First-principles data

1. PrSF [P4/nmm], at 600 K: r2SCAN cubic anharmonic force as a percentage of the harmonic force at classical thermal displacements 21, four-phonon percentage of the total scattering rate of heat-carrying phonons 9, Wigner coherence term as a percentage of total κ$_{L}$ 8
2. Cr(BF4)Cl [C2/m]: r2SCAN+U+rVV10 hull distance 29 meV/atom, mass density 2.80 g/cc
3. tetragonal Ti$_{3}$MoRu$_{3}$Co [P4mm, No. 99], biaxially strained by +2% in the (100) plane: LDA average DOS within approximately ±0.2 eV of the Fermi level 0.722 states/eV per atom, spin polarization ratio near the Fermi energy -14.38 %, maximum site-projected spin moment 0.919 μ_B
4. cubic K$_{2}$NaAs [F$\bar{4}$3m, No. 216]: MACE-MPA-0 (machine-learned potential) frequency of the lowest Γ-point optical mode (negative values denote imaginary frequencies) 82.94 cm^-1
5. triclinic CuFeF$_{5}$ [P$\bar{1}$, No. 2]: r2SCAN+U 24 component of the elastic stiffness tensor in Voigt notation -4.2 GPa, 25 component of the elastic stiffness tensor in Voigt notation -1.8 GPa, 26 component of the elastic stiffness tensor in Voigt notation -15.4 GPa, 34 component of the elastic stiffness tensor in Voigt notation -6.2 GPa, 35 component of the elastic stiffness tensor in Voigt notation -27.0 GPa, 36 component of the elastic stiffness tensor in Voigt notation -2.3 GPa
6. monoclinic Y$_{7}$PS$_{5}$ [C2/m, No. 12]: r2SCAN formation enthalpy -2.01 eV/atom
7. monoclinic PtCuTe$_{4}$ [P2/m, No. 10], neutral Cu-site vacancy, 48-atom simulation cell, with respect to the elemental phases: SCAN+rVV10 (remark: doubtful: it includes the strain energy of another functional's geometry) defect formation energy 0.77 eV
8. Rh2O3 [R-3c]: PET-OMat (a learned potential that was trained on PBE), at its own relaxed structure and not DFT's V/N 10.8 Å³ per atom